Computed values

With r2SCAN+rVV10, we obtain for Rb5CuI4 (space group I4/mmm) a conventional cell volume of 955.2 Å³ and a number of formula units Z of 2.
Calculations on silver gold chloride (AgAuCl2) (space group Pccm, no. 49) with vdW-DF-cx yield a conventional cell volume of 193.8 Å³ and a number of atoms in the cell of 8.
With CHGNet 0.3.0 (machine-learned potential), we obtain for Mn3Sn (space group P63/mmc) a conventional cell volume (8 atoms) of 119.0 Å³ and a volume per atom of 14.87 Å³.
Calculations on LiYbSe2 (space group R-3m) with hybrid DFT (HSE06) yield a conventional cell volume (hexagonal axes, 12 atoms) of 265.0 Å³.
Calculations on InSn intermetallic (space group Pm-3m, no. 221) with DFT-PBE yield a conventional cell volume of 54.85 Å³ and a number of formula units Z of 1.
With r2SCAN+U, we obtain for Li3VP2O8 (space group C2/m, no. 12) a conventional cell volume of 269.9 Å³ and a number of formula units Z of 2.
With revPBE+D3(BJ), we obtain for indium aluminum antimonide (In2AlSb3) (space group P3m1, no. 156) a conventional cell volume (Z = 1) of 194.7 Å³.
With rev-vdW-DF2, we obtain for WPI (space group P-6m2, no. 187) a conventional cell volume of 122.2 Å³ and a number of atoms in the cell of 6.
With DFT-PBEsol, we obtain for La16Al13 intermetallic (space group P-62m, no. 189) a conventional cell volume of 778.4 Å³ and a number of formula units Z of 1.
Calculations on Fe3Sm4GeO12 (space group P-1, no. 2) with hybrid DFT (HSE06) yield a conventional cell volume (20 atoms) of 231.8 Å³.
With DFT-PBE, we obtain for BaSr3S4 (space group Pm-3m) a conventional cell volume of 235.7 Å³ and a number of formula units Z of 1.
Calculations on Cr2MnC (space group Pnma) with DFT-PBE yield a conventional cell volume of 153.0 Å³, a number of formula units Z of 4 and a volume per atom of 9.560 Å³.